Computed values

Rb3Ir2H9 (space group P63/mmc) by r2SCAN meta-GGA -> bulk modulus B0 19 GPa
CsLiMgS2 (space group I-4m2) by PET-OMAD-S (machine-learned potential) -> bulk modulus B0 27 GPa
Ca5Sn3H (space group I4/mcm) by r2SCAN meta-GGA -> bulk modulus B0 40 GPa
Mn2Co2NiPtGa2 (space group P-4m2) by r2SCAN meta-GGA -> bulk modulus B0 179 GPa
TaNb6Ga (space group Pm-3) by r2SCAN meta-GGA -> bulk modulus B0 177 GPa
MnGe(BO3)2 (space group P312) by r2SCAN+U -> bulk modulus B0 168 GPa
MgIn2S4 (space group I-42m) by r2SCAN+rVV10 -> bulk modulus B0 37 GPa
FeCo5 (space group Cmmm) by r2SCAN meta-GGA -> bulk modulus B0 204 GPa